Simulation summary

Mn2FeIn (space group P4/mmm)
functional: BEEF-vdW
remark: doubtful: it relaxed to a cell whose proportions differ from the given one's by over 8%; another spin order may be lower
magnetic moment: 9.06 μB/formula unit

AgAl15O24 (space group R3)
functional: DFT (r2SCAN)
remark: the magnetic order is undecided
magnetic moment: 2.0 μB/formula unit

RbAgAlF6 (space group Imma)
functional: DFT (r2SCAN)
magnetic moment: 0.00 μB/formula unit

1H-CaAlSi (space group P-6m2)
functional: BEEF-vdW
magnetic moment: 0.00 μB/formula unit

CoF2 (space group P42/mnm)
functional: r2SCAN+rVV10
remark: other calculations of this phase find no net moment
magnetic moment: 3.0 μB/formula unit

Zr3BiTe (space group P2_1/m)
functional: r2SCAN+rVV10
magnetic moment: 0.00 μB/formula unit

Ni4SnGe2Si (space group Pm)
functional: DFT (r2SCAN)
magnetic moment: 0.00 μB/formula unit

CsAu4 (space group Fmmm)
functional: DFT (r2SCAN)
magnetic moment: 0.00 μB/formula unit